DFT results

Task: estimate the SCAN result for BaSrZrTiO6 [#47] (remark: doubtful: it includes the strain energy of another functional's geometry).
Answer: ΔE_mix vs. P4/mmm Ba2ZrTiO6 and P4/mmm Sr2ZrTiO6 3.327 meV atom⁻¹